Calculated properties

Task: estimate the HSE result for NaLuSiO4 (Pnma).
Answer: net magnetic moment 0.00 μB/formula unit

Task: estimate the r²SCAN result for CsSrLaWO6 (F-43m).
Answer: net moment 0.00 μB/formula unit

Task: estimate the rev-vdW-DF2 result for ThTe₄ (P4/nmm).
Answer: magnetic moment 0.00 μB per formula unit

Task: estimate the optB86b-vdW result for half-Heusler PtMnSb.
Answer: net moment 4.01 μB/formula unit

Task: estimate the r2SCAN+rVV10 result for Sc₄As₂S₃ (I4/mmm).
Answer: magnetic moment 0.00 μB/formula unit

Task: estimate the r²SCAN result for IrFe₇Nb₈Sb₈ (F-43m).
Answer: magnetic moment per formula unit 0.00 μB

Q: What does r²SCAN give for EuNiGe2 (Cmcm)?
A: The total spin moment is 0.00 μB/formula unit.

Q: What does r²SCAN give for Ba2Pb(BO3)2 (C2/m)?
A: The net moment is 0.00 μB/formula unit.

Q: What does r2SCAN+rVV10 give for SrSn3S4 (R3)?
A: The magnetic moment is 0.00 μB per formula unit.

Task: estimate the HSE result for FeMn₂Ge (F-43m) (remark: other calculations of this phase find no net moment).
Answer: total moment μ_tot 11.2 μB per formula unit

Q: What does r2SCAN+U give for NpO₂Cl₂ (Pnma)?
A: The net magnetic moment is 0.00 μB per formula unit.

Task: estimate the r2SCAN+rVV10 result for PdCuNaO₂ (Imma).
Answer: magnetic moment 0.00 μB per formula unit

Task: estimate the r²SCAN result for MgPd2In (Fm-3m).
Answer: net moment 0.00 μB/formula unit

Task: estimate the HSE result for CrRh2Sn (I4/mmm).
Answer: magnetic moment 0.00 μB per formula unit

Q: What does optB88-vdW give for SrRuTeO6 (P312) (remark: other calculations of this phase find no net moment)?
A: The magnetic moment is 2.00 μB/formula unit.

Task: estimate the DFT-LDA result for YCo3B2 (P6/mmm).
Answer: net magnetic moment 0.00 μB per formula unit

Q: What does r²SCAN give for Ir₆MnSc₅ (Immm)?
A: The net magnetisation per formula unit is 4.55 μB.

Q: What does r²SCAN give for WZr₃C₄ (R-3m)?
A: The total moment μ_tot is 0.00 μB per formula unit.

Q: What does r²SCAN give for Au5In (P6322)?
A: The magnetic moment per formula unit is 0.00 μB.

Task: estimate the r²SCAN result for ZrSc₂O (Cmmm).
Answer: net magnetisation per formula unit 0.00 μB

Task: estimate the GGA-PBEsol result for CoMnP (P-62m).
Answer: magnetic moment 2.92 μB per formula unit

Q: What does HSE give for Al₃Co₄Si (Im-3m) (remark: other calculations of this phase find no net moment)?
A: The magnetic moment is 2.37 μB per formula unit.

Task: estimate the r2SCAN+rVV10 result for HfLaSbO₆ (P2₁/m).
Answer: total spin moment 0.00 μB per formula unit

Task: estimate the r²SCAN result for Ni₂CoV (Cmcm).
Answer: net magnetisation per formula unit 0.00 μB